Q: What does r2SCAN give for ScOs2Ga in Fm-3m, #225?
A: The D_calc is 13.65 g/cm^3, the E_compound − E_competing phases is 327 meV atom⁻¹, the atomisation energy per atom is 5.89 eV atom⁻¹ and the electronic DOS g(EF) is 1.06 per eV per atom.

Q: What does r2SCAN+rVV10 give for Li4HgCdSn2S8 in P1, #1?
A: The D_calc is 3.84 g/cm^3, the E_compound − E_competing phases is 2 meV atom⁻¹ and the atomisation energy per atom is 3.44 eV atom⁻¹.

Task: estimate the r2SCAN with HSE06 band edges result for a Zr-on-Y substitution (ZrY) in cubic KY3F10 (remark: further charges may be stable).
Answer: zero-phonon transition energy for hole capture by the q = 0 defect 7.11 eV, dFC (hole capture, initial charge state 0) 1.56 eV, average phonon energy for hole capture in charge state 0 54 meV, S (Huang–Rhys, lower bound) for h⁺ capture at q = 0 28.9, classical NMP hole-capture barrier (initial charge state 0) 4.94 eV and free-to-bound emission peak (radiative hole capture, initial q = 0) 5.55 eV

Q: What does revTPSS give for BaYPd2P2 in P-3m1?
A: The calculated energy gap is 0.0 eV.

Task: estimate the r2SCAN+SOC result for Cs2PbSn2S4 in C2/m, #12.
Answer: VB spin splitting 0.00 meV, linear-in-k valence-band spin-splitting parameter 0.00 eV Å, spin-orbit-induced spin splitting in the conduction band 0.00 meV and spin-splitting strength α in the conduction band 0.00 eV Å

Task: estimate the r2SCAN+rVV10 result for a Fe(110) coating on Ca-ended CaZrO3(010) (remark: this method failed a lab check: a work of adhesion's change between two substrates).
Answer: work of separation W_sep 1.45 J/m2, adhesion work (no more than twice the surface energy of the metal) 1.45 J/m2 and contact angle θ 119 °

Q: What does r2SCAN give for the Ti2Ni2GaSb(101) surface in I-42d, #122 (terminated by a half-occupied layer of Ni, with TiSb, Ni and TiGa beneath)?
A: The surface energy σ is 2.0 J/m2.

Q: What does r2SCAN with HSE06 band edges give for a vacancy on the C sublattice (VC) in LiC2O2 in C2/m, #12 (4i site at (0.36, 0, 0.33), under the growth conditions most favorable for the defect) (remark: further charges may be stable)?
A: The midgap formation energy is 0.92 eV.

Q: What does r2SCAN give for BaSr3Ti4O12 in I4mm, #107?
A: The in-plane (ab) hole effective mass is 1.1 m_e and the effective mass of holes in the c direction is 17 m_e.

Q: What does r2SCAN give for Cu3Au-type PaIr3?
A: The Bader partial charge averaged over Pa sites is 1.79 e and the Bader partial charge averaged over Ir sites is -0.60 e.

Q: What does r2SCAN+rVV10 give for Cs3LiPu2Br9 in P-3m1, #164?
A: The closest Li–Br contact distance is 2.70 Å, the closest Pu–Br contact distance is 2.85 Å and the closest Cs–Br contact distance is 3.94 Å.

Task: estimate the r2SCAN result for Ba2RhAg in Amm2, #38.
Answer: Vzz(Rh) 3.58 ×10²¹ V/m², (Vxx − Vyy)/Vzz at the Rh site 0.68, Vzz(Ag) -10.7 ×10²¹ V/m² and (Vxx − Vyy)/Vzz at the Ag site 0.95